DFT results

* Ru3Sc3SiAs2 (P-62m, #189): DFT (r2SCAN) ρ_calc 7.18 g/cm3, atomization energy per atom 5.74 eV atom⁻¹, electronic DOS g(EF) 0.259 per eV per atom
* U4CeN5 (R-3m, #166): DFT (r2SCAN) ρ_calc 12.87 g/cm3, energy relative to competing phases 4 meV per atom, atomization energy per atom 6.53 eV atom⁻¹, electronic DOS g(EF) 0.70 per eV per atom
* VRhSi (Pnma), no spin: DFT (r2SCAN) ρ_calc 7.52 g/cm3, atomization energy per atom 5.64 eV atom⁻¹, electronic DOS g(EF) 0.273 per eV per atom
* Ga3MgEr (Imma, #74): DFT (r2SCAN) ρ_calc 7.06 g/cm3, energy relative to competing phases 29 meV per atom, electronic DOS g(EF) 0.29 per eV per atom